{"compound": "CaCrO4", "space_group": "I41/amd", "system": "Cr vacancy, in the growth that favours it most", "method": "r²SCAN with HSE06 band edges", "defect formation energy at the valence band maximum (q = +2) [eV]": 2.13, "defect formation energy at the valence band maximum (q = +1) [eV]": 2.77, "defect formation energy at the valence band maximum (q = 0) [eV]": 5.63, "defect formation energy at the valence band maximum (q = -1) [eV]": 9.43, "defect formation energy at the valence band maximum (q = -2) [eV]": 13.15}